Simulation summary

formula & space group & system & theory & remark & result \\
\hline
Sr$_2$Al$_6$O$_{11}$ & Pnnm & La$_{\mathrm{Sr}}$, site 4g at 0.38 0.64 0 & r2SCAN with HSE06 band edges & further charges may be stable & unpaired electrons (charge +1) 0.00; unpaired electrons (charge 0) 1 \\
CaGa$_2$S$_4$ & Fddd & Va$_{\mathrm{Ga}}$, site 32h at 0.09 0.3 0.25 & r2SCAN with HSE06 band edges & further charges may be stable & unpaired electrons (charge +3) 0.00; unpaired electrons (charge +1) 0.00; unpaired electrons (charge -1) 0.00; unpaired electrons (charge -2) 1; unpaired electrons (charge -3) 0.00 \\
fischesserite (Ag$_3$AuSe$_2$) & - & As$_{\mathrm{Se}}$ & r2SCAN with HSE06 band edges & - & unpaired electrons (charge 0) 1; unpaired electrons (charge -1) 0.00 \\
CsNO$_2$ & P3$_1$21 & Cl$_{\mathrm{O}}$ & r2SCAN with HSE06 band edges & further charges may be stable & unpaired electrons (charge +1) 0.00; unpaired electrons (charge 0) 1 \\